First-principles data

Q: What does HISS give for tetragonal Cu2CdSnTe4 (space group I-42m)?
A: The unit cell volume (16 atoms) is 482.0 Å³ and the volume per atom is 30.12 Å³.

Q: What does MACE-MPA-0 (machine-learned potential) give for tetragonal Ti3MoCo2 (space group P4/mmm)?
A: The unit-cell volume is 84.53 Å³ and the number of atoms in the cell is 6.

Q: What does rev-vdW-DF2 give for trigonal ZrTi3Se5Te3 (space group P3m1)?
A: The unit cell volume is 290.6 Å³ and the number of formula units Z is 1.

Task: estimate the GGA-PBEsol result for orthorhombic silver gallium selenide (space group Pmn21).
Answer: conventional cell volume (Z = 2) 196.9 Å³

Task: estimate the r²SCAN result for monoclinic Y5TiP6 (space group C2/m).
Answer: volume of the conventional unit cell (Z = 2) 515.8 Å³

Q: What does GGA-PBE give for rhombohedral KBiTe2 (space group R-3m)?
A: The cell volume (hexagonal axes, 12 atoms) is 456.7 Å³.

Q: What does GGA-PBEsol give for tetragonal Mn3FeNi2 (space group P4/mmm)?
A: The unit cell volume is 68.54 Å³ and the number of formula units Z is 1.

Task: estimate the PET-OMat-S (machine-learned potential) result for tetragonal PbSn4Te5 (space group I4/mmm).
Answer: volume of the unit cell 668.6 Å³ and number of formula units Z 2

Task: estimate the TM result for orthorhombic Zr3VMo2Ge4 (space group Amm2).
Answer: unit cell volume (Z = 2) 336.5 Å³

Task: estimate the r²SCAN result for tetragonal Sr2NiPd3Sn4 (space group P-4m2).
Answer: cell volume 227.4 Å³, number of formula units Z 1 and volume per atom 22.74 Å³

Q: What does GGA-PBEsol give for calcite calcium carbonate (space group R-3c)?
A: The unit cell volume (hexagonal axes) is 365.9 Å³ and the number of formula units Z is 6.

Q: What does GGA-PBE give for tetragonal TbIrBe2Si (space group I4mm)?
A: The unit cell volume is 151.5 Å³, the number of atoms in the cell is 10 and the volume per atom is 15.15 Å³.

Q: What does MACE-MPA-0 (machine-learned potential) give for rhombohedral MgIn2SiO6 (space group R-3)?
A: The cell volume (hexagonal axes, Z = 3) is 318.0 Å³ and the volume per atom is 10.60 Å³.

Q: What does revPBE give for rhombohedral InGaNAs (space group R3m)?
A: The volume of the unit cell (hexagonal axes, Z = 3) is 242.7 Å³.

Task: estimate the PET-OMat-S (machine-learned potential) result for orthorhombic Li2BaSi4 (space group Ima2).
Answer: unit cell volume 1321 Å³ and number of atoms in the cell 56

Task: estimate the r²SCAN result for orthorhombic germanium dioxide (space group Pna21).
Answer: unit cell volume (Z = 4) 185.0 Å³

Task: estimate the HSE06 result for monoclinic calcium tetraborate (space group P21/c).
Answer: volume of the unit cell 960.0 Å³ and number of formula units Z 8

Q: What does r²SCAN give for orthorhombic LaRhPd (space group Imma)?
A: The unit cell volume is 230.3 Å³ and the number of atoms in the cell is 12.

Q: What does r2SCAN+rVV10 give for orthorhombic Na2LiCaCl5 (space group Cmc21)?
A: The unit-cell volume (Z = 4) is 831.6 Å³.

Task: estimate the r²SCAN result for tetragonal LaAgZnF6 (space group P42nm).
Answer: unit cell volume 288.2 Å³ and number of formula units Z 2

Task: estimate the MACE-MPA-0 (machine-learned potential) result for hexagonal TaNb2C (space group P63/mmc).
Answer: unit cell volume 121.7 Å³ and number of atoms in the cell 8

Q: What does r²SCAN give for trigonal KCdSbCl6 (space group P312)?
A: The unit cell volume is 278.6 Å³, the number of formula units Z is 1 and the volume per atom is 30.96 Å³.

Task: estimate the MACE-MPA-0 (machine-learned potential) result for orthorhombic phosphorus pentabromide (space group Pbcm).
Answer: unit cell volume (Z = 4) 977.1 Å³

Task: estimate the HSEsol result for wurtzite magnesium telluride.
Answer: cell volume (4 atoms) 132.5 Å³ and volume per atom 33.12 Å³